DFT results

LiMg<sub>2</sub>NTe (space group P4/mmm, tetragonal) by HSE12 => volume of the unit cell (5 atoms) 78.39 Å³, volume per atom 15.68 Å³
Br<sub>2</sub>H<sub>2</sub>K<sub>2</sub>Sr (space group P4/mmm, tetragonal) by PET-OMat-S+D3(BJ) (machine-learned potential) => volume of the unit cell 218.7 Å³, number of formula units Z 1, volume per atom 31.24 Å³
Co<sub>7</sub>Ga<sub>6</sub>Ge<sub>2</sub> (space group R-3m, rhombohedral) by r2SCAN => volume of the unit cell (hexagonal axes, 45 atoms) 551.2 Å³, volume per atom 12.25 Å³
ordered Mg<sub>0.5</sub>Cd<sub>0.5</sub>S<sub>0.5</sub>Se<sub>0.5</sub> (space group P4/mmm, tetragonal) by PBEsol => volume of the unit cell (4 atoms) 80.60 Å³, volume per atom 20.15 Å³
HfO<sub>5</sub>Y<sub>2</sub> (space group C2/c, monoclinic) by HSE06 => volume of the unit cell (32 atoms) 450.9 Å³
AgGeP<sub>3</sub>Si (space group Cm, monoclinic) by r2SCAN => volume of the unit cell (Z = 2) 241.3 Å³, volume per atom 20.11 Å³
Ge<sub>6</sub>Li<sub>4</sub>PtRh<sub>6</sub> (space group Im-3m, cubic) by r2SCAN => volume of the unit cell (34 atoms) 512.7 Å³
Bi2MgTiO6 (space group R3) by r2SCAN => volume of the unit cell (hexagonal axes, 30 atoms) 378.3 Å³, volume per atom 12.61 Å³
Pd3Co3Sn2 (space group R-3m) by PBE => volume of the unit cell (hexagonal axes) 362.3 Å³, number of atoms in the cell 24, volume per atom 15.10 Å³
Mn<sub>2</sub>P (space group Pnma, orthorhombic) by r2SCAN => volume of the unit cell (12 atoms) 143.9 Å³, volume per atom 11.99 Å³
RhCu2 (space group P-62m) by MACE-MPA-0 (machine-learned potential) => volume of the unit cell (9 atoms) 118.7 Å³
AlLiPdZr (space group P4<sub>2</sub>/mmc, tetragonal) by PET-OMat-S (machine-learned potential) => volume of the unit cell (Z = 2) 131.4 Å³
As<sub>2</sub>B<sub>2</sub>GaN (space group P3m1, trigonal) by PBEsol => volume of the unit cell (Z = 1) 78.01 Å³
ordered Sn<sub>0.25</sub>Ge<sub>0.125</sub>Si<sub>0.625</sub> (space group Pmm2, orthorhombic) by PET-OMAD-S (machine-learned potential) => volume of the unit cell 188.2 Å³, number of atoms in the cell 8
C<sub>5</sub>HfNb<sub>4</sub> (space group R-3m, rhombohedral) by PBEsol => volume of the unit cell (hexagonal axes) 337.0 Å³, number of formula units Z 3
SnCdS2 (space group Pmmm) by r2SCAN+rVV10 => volume of the unit cell 87.62 Å³, number of atoms in the cell 4